NaAc4AuO8 (Cmmm, No. 65) by r2SCAN -> distance to the convex hull 0.0 meV atom⁻¹, atomization energy per atom 5.86 eV atom⁻¹, ρ_calc 8.98 g/cm3, formation energy with SOC -2.911 eV atom⁻¹
SrLa2 (I4/mmm, No. 139) by PBEsol -> calculated band gap Eg 0.00 eV